Computed values

| Formula | Space group | Method | Remark | Result |
|---|---|---|---|---|
| Pt₃Sb | No. 139 | PET-OMat-S (machine-learned potential) | - | unit cell volume (16 atoms) 274.9 Å³ |
| Ti₄IrSb₂ | No. 140 | DFT (r2SCAN) | - | volume of the unit cell 549.4 Å³; number of formula units Z 4 |
| BaSbH | No. 160 | DFT-LDA | - | conventional cell volume (hexagonal axes, 9 atoms) 252.3 Å³ |
| rock-salt zinc sulfide | - | DFT (PBEsol) | - | volume of the unit cell 126.3 Å³; number of atoms in the cell 8 |
| RuGaAl | I4mm | DFT (r2SCAN) | - | unit cell volume (6 atoms) 82.62 Å³ |
| Sr₂MoVO₆ | No. 123 | DFT-LDA | - | conventional cell volume 114.4 Å³; number of formula units Z 1 |
| CaIrSi3 | I4mm | DFT (PBEsol) | - | unit cell volume (10 atoms) 171.4 Å³ |
| ZrOTe | No. 129 | MACE-MPA-0+D3(BJ) (machine-learned potential) | doubtful: it relaxed to a cell whose proportions differ from the given one's by over 8% | unit cell volume (Z = 2) 107.5 Å³ |
| Ni3Pt4Ga2 | C2/m | DFT (r2SCAN) | - | volume of the unit cell 242.1 Å³; number of formula units Z 2 |
| TiTa₂VC₂ | No. 6 | r²SCAN+SOC | - | unit cell volume 76.75 Å³; number of atoms in the cell 6 |
| Zn₄SSe₃ | No. 156 | DFT (r2SCAN) | - | volume of the unit cell 175.6 Å³; number of formula units Z 1 |
| FePdCl₅ | No. 15 | r²SCAN+U+rVV10 | - | unit cell volume (28 atoms) 731.6 Å³ |